First-principles data

- half-Heusler YNiBi (space group F-43m): r²SCAN, harmonic upper edge divided by lower edge of the lowest-frequency gap in the r2SCAN phonon spectrum (set to 1 without a gap) 1.12, phonon zero-point energy computed with the r2SCAN functional 24.8 meV/atom, vibrational entropy S<sub>vib</sub> at 298 K (r2SCAN) 113.7 J/(mol K)
- KNaB2Te2O10 (space group Pna21): r²SCAN, harmonic upper edge divided by lower edge of the lowest-frequency gap in the r2SCAN phonon spectrum (set to 1 without a gap) 1.09, phonon zero-point energy computed with the r2SCAN functional 86.7 meV/atom, vibrational entropy S<sub>vib</sub> at 298 K (r2SCAN) 254 J/(mol K)
- Ag (space group Pnnm): r²SCAN, harmonic upper edge divided by lower edge of the lowest-frequency gap in the r2SCAN phonon spectrum (set to 1 without a gap) 1.04, phonon zero-point energy computed with the r2SCAN functional 19.4 meV/atom, vibrational entropy S<sub>vib</sub> at 298 K (r2SCAN) 44.5 J/(mol K) [experimental value: Ag (native silver, Fm-3m): standard entropy = 42.55 J/(mol K) (298 K)]
- zinc-blende BeS (space group F-43m, no. 216): r²SCAN, harmonic upper edge divided by lower edge of the lowest-frequency gap in the r2SCAN phonon spectrum (set to 1 without a gap) 1.33, phonon zero-point energy computed with the r2SCAN functional 75.5 meV/atom, vibrational entropy S<sub>vib</sub> at 298 K (r2SCAN) 29.6 J/(mol K) [experimental value: standard entropy = 34 J/(mol K) (298 K)]
- SrCu2O4 (space group I41/a): r²SCAN+rVV10, harmonic upper edge divided by lower edge of the lowest-frequency gap in the r2SCAN phonon spectrum (set to 1 without a gap) 1.15, phonon zero-point energy computed with the r2SCAN functional 67.1 meV/atom, vibrational entropy S<sub>vib</sub> at 298 K (r2SCAN) 133.7 J/(mol K)
- Mn<sub>3</sub>O<sub>2</sub>F<sub>4</sub> (space group P4<sub>2</sub>/mnm, no. 136): harmonic phonons (r²SCAN, with PBEsol+U's Born charges) upper edge divided by lower edge of the lowest-frequency gap in the r2SCAN phonon spectrum (set to 1 without a gap) 1.07, phonon zero-point energy computed with the r2SCAN functional 57.1 meV/atom, vibrational entropy S<sub>vib</sub> at 298 K (r2SCAN) 191.7 J/(mol K), lattice specific heat at 298 K in the harmonic approximation (r2SCAN) 183.6 J/(mol K)
- Sb<sub>8</sub>Se<sub>3</sub> (space group R-3m, no. 166): r²SCAN+D4, harmonic upper edge divided by lower edge of the lowest-frequency gap in the r2SCAN phonon spectrum (set to 1 without a gap) 1, phonon zero-point energy computed with the r2SCAN functional 19.0 meV/atom, vibrational entropy S<sub>vib</sub> at 298 K (r2SCAN) 504 J/(mol K)
- Ni-Ir-Sn compound Ni<sub>8</sub>Ir<sub>18</sub>Sn (space group Immm, no. 71): r²SCAN, harmonic upper edge divided by lower edge of the lowest-frequency gap in the r2SCAN phonon spectrum (set to 1 without a gap) 1.06, phonon zero-point energy computed with the r2SCAN functional 29.0 meV/atom, vibrational entropy S<sub>vib</sub> at 298 K (r2SCAN) 915 J/(mol K)
- Mg-Zr-Ga compound MgZr<sub>2</sub>Ga<sub>2</sub> (space group P4/mbm, no. 127): r²SCAN, harmonic upper edge divided by lower edge of the lowest-frequency gap in the r2SCAN phonon spectrum (set to 1 without a gap) 1.04, phonon zero-point energy computed with the r2SCAN functional 33.0 meV/atom, vibrational entropy S<sub>vib</sub> at 298 K (r2SCAN) 156.0 J/(mol K)
- Mn-Ir compound Mn<sub>2</sub>Ir (space group Cmmm, no. 65): r²SCAN, harmonic upper edge divided by lower edge of the lowest-frequency gap in the r2SCAN phonon spectrum (set to 1 without a gap) 1, phonon zero-point energy computed with the r2SCAN functional 33.8 meV/atom, vibrational entropy S<sub>vib</sub> at 298 K (r2SCAN) 92.1 J/(mol K)
- ZrTa2N (space group I4/mmm): r²SCAN, harmonic upper edge divided by lower edge of the lowest-frequency gap in the r2SCAN phonon spectrum (set to 1 without a gap) 1.86, phonon zero-point energy computed with the r2SCAN functional 45.5 meV/atom, vibrational entropy S<sub>vib</sub> at 298 K (r2SCAN) 110.8 J/(mol K)
- Ta<sub>3</sub>Bi<sub>2</sub>RbCs<sub>2</sub>O<sub>12</sub> (space group P2<sub>1</sub>/m, no. 11): r²SCAN+rVV10, harmonic upper edge divided by lower edge of the lowest-frequency gap in the r2SCAN phonon spectrum (set to 1 without a gap) 1.01, phonon zero-point energy computed with the r2SCAN functional 55.4 meV/atom, vibrational entropy S<sub>vib</sub> at 298 K (r2SCAN) 560 J/(mol K)